* SnGa$_4$Ag$_3$Ca$_2$ (#115): r²SCAN ħω_p 5.16 eV, rms band velocity at the Fermi level 7.60 ×10⁵ m/s, electrical resistivity times electron MFP 14.8 ×10⁻¹⁶ Ω m², ω$_p$,min 4.22 eV, highest plasma frequency ω$_p$ in any direction 5.58 eV, ρλ product along the best axis 12.9 ×10⁻¹⁶ Ω m²
* Al$_3$Ni$_{12}$V (#123): r²SCAN ħω_p 2.25 eV, rms band velocity at the Fermi level 2.03 ×10⁵ m/s, electrical resistivity times electron MFP 23.7 ×10⁻¹⁶ Ω m², ω$_p$,min 1.73 eV, highest plasma frequency ω$_p$ in any direction 2.47 eV, ρλ product along the best axis 19.7 ×10⁻¹⁶ Ω m²
* MoScB$_2$ (#38): r²SCAN ħω_p 4.47 eV, rms band velocity at the Fermi level 4.97 ×10⁵ m/s, electrical resistivity times electron MFP 12.8 ×10⁻¹⁶ Ω m², ω$_p$,min 2.55 eV, highest plasma frequency ω$_p$ in any direction 6.49 eV, ρλ product along the best axis 6.09 ×10⁻¹⁶ Ω m²
* Ga$_2$Ni$_2$Y (#139): r²SCAN ħω_p 4.80 eV, rms band velocity at the Fermi level 5.12 ×10⁵ m/s, electrical resistivity times electron MFP 11.9 ×10⁻¹⁶ Ω m², ω$_p$,min 4.79 eV, highest plasma frequency ω$_p$ in any direction 4.80 eV, ρλ product along the best axis 11.4 ×10⁻¹⁶ Ω m²
* Al$_5$GaRh$_6$ (#65): r²SCAN ħω_p 4.96 eV, rms band velocity at the Fermi level 7.40 ×10⁵ m/s, electrical resistivity times electron MFP 17.3 ×10⁻¹⁶ Ω m², ω$_p$,min 4.76 eV, highest plasma frequency ω$_p$ in any direction 5.07 eV, ρλ product along the best axis 16.5 ×10⁻¹⁶ Ω m²
* PdRh$_3$Mg$_4$ (#139): r²SCAN ħω_p 5.85 eV, rms band velocity at the Fermi level 6.87 ×10⁵ m/s, electrical resistivity times electron MFP 10.4 ×10⁻¹⁶ Ω m², ω$_p$,min 5.74 eV, highest plasma frequency ω$_p$ in any direction 5.90 eV, ρλ product along the best axis 10.1 ×10⁻¹⁶ Ω m²
* Ru$_5$Zr$_2$ScSi$_2$ (#127): r²SCAN ħω_p 2.39 eV, rms band velocity at the Fermi level 3.31 ×10⁵ m/s, electrical resistivity times electron MFP 30.1 ×10⁻¹⁶ Ω m², ω$_p$,min 2.35 eV, highest plasma frequency ω$_p$ in any direction 2.46 eV, ρλ product along the best axis 26.4 ×10⁻¹⁶ Ω m²
* CuNi$_8$Fe$_2$ (#12): r²SCAN ħω_p 5.52 eV, rms band velocity at the Fermi level 3.85 ×10⁵ m/s, electrical resistivity times electron MFP 9.92 ×10⁻¹⁶ Ω m², ω$_p$,min 5.36 eV, highest plasma frequency ω$_p$ in any direction 5.61 eV, ρλ product along the best axis 8.95 ×10⁻¹⁶ Ω m²
* Hf$_3$C$_2$ (#70): r²SCAN ħω_p 2.77 eV, rms band velocity at the Fermi level 4.03 ×10⁵ m/s, electrical resistivity times electron MFP 27.1 ×10⁻¹⁶ Ω m², ω$_p$,min 2.40 eV, highest plasma frequency ω$_p$ in any direction 3.39 eV, ρλ product along the best axis 19.2 ×10⁻¹⁶ Ω m²
* CmSi$_2$ (#141): r²SCAN ħω_p 3.91 eV, rms band velocity at the Fermi level 5.14 ×10⁵ m/s, electrical resistivity times electron MFP 17.6 ×10⁻¹⁶ Ω m², ω$_p$,min 3.69 eV, highest plasma frequency ω$_p$ in any direction 4.31 eV, ρλ product along the best axis 14.8 ×10⁻¹⁶ Ω m²
* AuBiCaSe$_3$ (#11): r²SCAN+rVV10 ħω_p 1.55 eV, rms band velocity at the Fermi level 6.03 ×10⁵ m/s, electrical resistivity times electron MFP 127 ×10⁻¹⁶ Ω m², ω$_p$,min 0.19 eV, highest plasma frequency ω$_p$ in any direction 2.02 eV, ρλ product along the best axis 73.6 ×10⁻¹⁶ Ω m²
* Al$_2$ZnAu$_2$CuSc$_2$ (#115): r²SCAN ħω_p 4.68 eV, rms band velocity at the Fermi level 7.96 ×10⁵ m/s, electrical resistivity times electron MFP 18.7 ×10⁻¹⁶ Ω m², ω$_p$,min 4.55 eV, highest plasma frequency ω$_p$ in any direction 4.74 eV, ρλ product along the best axis 18.4 ×10⁻¹⁶ Ω m²